Computed values

fluorite CaF2(110)/orthorhombic SrRuO3(100); r2SCAN+rVV10 (remark: this method missed its lab check); out-of-plane static permittivity of the film's bulk crystal 7.05; optical dielectric constant of the film's bulk crystal along the film normal 2.20
cubic BaF2(111)/δ-NbN(100); r2SCAN+rVV10 (remark: this method missed its lab check); out-of-plane static permittivity of the film's bulk crystal 7.33; optical dielectric constant of the film's bulk crystal along the film normal 2.30
perovskite YScO3(100)/rutile RuO2(100); r2SCAN+rVV10 (remark: this method missed its lab check); out-of-plane static permittivity of the film's bulk crystal 20.6; optical dielectric constant of the film's bulk crystal along the film normal 4.44